First-principles data

| formula | symmetry | theory | relative energy ΔE of the chalcopyrite structure (RPA) [meV atom⁻¹] | absolute RPA energy difference relative to the chalcopyrite structure [meV atom⁻¹] |
|---|---|---|---|---|
| delafossite CuGaO2 | R-3m | the RPA on a second structure type (on r²SCAN's orbitals) | 163 | 163 |